Computed values

baddeleyite-type HfO2, Si-on-Hf substitution neighboring a Si-on-Hf substitution by hybrid DFT (HSE06) (remark: shallow levels aren't counted) → highest charge state in which the defect is stable 1 e
β-Si3N4, Ti-on-Si substitution neighboring a B-on-Si substitution by hybrid DFT (HSE06) (remark: shallow levels aren't counted) → highest charge state in which the defect is stable 0 e, min. stable charge state -2 e
monoclinic ZrO2 (P21/c), Cl on O's site next to Nb on Zr's site by hybrid DFT (HSE06) (remark: shallow levels aren't counted) → highest charge state in which the defect is stable 4 e, min. stable charge state -2 e
ordered Hf0.5Zr0.5O2 (Pc, no. 7), vacancy on the O sublattice, ordered alloy structure by hybrid DFT (HSE06) (remark: shallow levels aren't counted) → highest charge state in which the defect is stable 2 e, min. stable charge state -2 e